DFT results

| crystal | symmetry | method | result |
|---|---|---|---|
| LaRuC2 | P4_1, No. 76 | DFT-PBEsol | unit cell volume 233.6 Å³; number of atoms in the cell 16; volume per atom 14.60 Å³ |
| IrIn2 | Fddd | DFT-r2SCAN | unit cell volume (Z = 16) 959.0 Å³ |